DFT results

According to r²SCAN+U, V₂Ti₃O₁₁ (space group C2, #5) has a volume of the conventional unit cell (32 atoms) of 371.5 Å³.
At the r2SCAN level, Cd₂PdRhLi₄ (space group P4̄m2, #115) shows a volume of the conventional unit cell (8 atoms) of 125.0 Å³ and a volume per atom of 15.62 Å³.
According to r²SCAN+U, zircon-type lutetium vanadate has a volume of the conventional unit cell of 306.0 Å³ and a number of formula units Z of 4.
According to PET-OMAD-S (machine-learned potential), Ag₅Pt (space group C2/m, #12) has a volume of the conventional unit cell of 195.0 Å³ and a number of atoms in the cell of 12.